Simulation summary

Task: estimate the r2SCAN result for Er3Ni6Ga2 [Im-3m].
Answer: unit-cell volume (44 atoms) 674.5 Å³ and volume per atom 15.33 Å³

Q: What does PBEsol give for NbMoHf [P3m1]?
A: The volume of the unit cell (3 atoms) is 53.32 Å³.

Q: What does rigid-ion Morse (force field) give for rhombohedral TiBaO3 (remark: doubtful)?
A: The unit cell volume (hexagonal axes, 15 atoms) is 192.4 Å³ and the volume per atom is 12.82 Å³.

Q: What does r2SCAN give for Nb3Zr2N6 [P6_3/mcm]?
A: The volume of the unit cell is 259.4 Å³, the number of atoms in the cell is 22 and the volume per atom is 11.79 Å³.

Q: What does MACE-MPA-0 (machine-learned potential) give for HgKSb [P6_3/mmc]?
A: The volume of the conventional unit cell (Z = 2) is 215.2 Å³.

Task: estimate the PBE result for L12 LaPb3 [Pm-3m].
Answer: volume of the conventional unit cell (Z = 1) 123.4 Å³ and volume per atom 30.84 Å³

Task: estimate the PBEsol result for Mg2CuAs2O8 [P-1].
Answer: cell volume V 156.6 Å³, number of formula units Z 1 and volume per atom 12.05 Å³

Task: estimate the rVV10 result for MoWSb2Cl2 [P-6m2].
Answer: volume of the unit cell 132.1 Å³ and number of atoms in the cell 6

Task: estimate the PET-MAD-S 1.6 (machine-learned potential) result for GaZnRu2Sc4 [R-3m].
Answer: volume of the conventional unit cell (hexagonal axes) 415.2 Å³ and number of atoms in the cell 24

Q: What does LDA give for Ge2STe [R-3m]?
A: The unit cell volume (hexagonal axes) is 261.9 Å³ and the number of formula units Z is 3.

Task: estimate the HSE06 result for Co4MoTi5 [P4/mmm].
Answer: unit-cell volume (10 atoms) 133.6 Å³

Task: estimate the WC result for TiW4N5 [P-6m2].
Answer: unit cell volume (10 atoms) 99.80 Å³